First-principles data

SnIBr2 (#12) by r2SCANh → theoretical minimum direct band gap 3.068 eV
YGaF6 (#225), biaxially strained by -1% in the (001) plane by DD-r2SCANH → theoretical minimum direct band gap 13.18 eV